We ran DFT (PBEsol) on As4 F3 N3 (space group C2/m) and found that its unit-cell volume is 257.3 Å³, its number of formula units Z is 2 and its volume per atom is 12.86 Å³. We ran PET-OMat-S (machine-learned potential) on ordered HgS0.25Se0.75 (space group Amm2) and found that its unit-cell volume is 477.4 Å³ and its number of atoms in the cell is 16. We ran r2SCAN+rVV10 on Br2 Cl1 H2 Rb1 (space group Imm2) and found that its unit-cell volume is 317.0 Å³, its number of atoms in the cell is 12 and its volume per atom is 26.42 Å³. We ran hybrid DFT (HSE06) on Mg15CdO16 (space group R-3m) and found that its unit-cell volume (hexagonal axes) is 913.0 Å³, its number of formula units Z is 3 and its volume per atom is 9.510 Å³.